crystal, symmetry, method, largest sphere-integrated spin magnetisation [Bohr magnetons]
HfCoCuIn, F-43m, r2SCAN, 1.53
FeRh6Pt5, No. 71, r2SCAN, 3.44
Ca2YWO6, No. 12, r2SCAN+U, 0.43
CrTiN, No. 129, r2SCAN, 1.82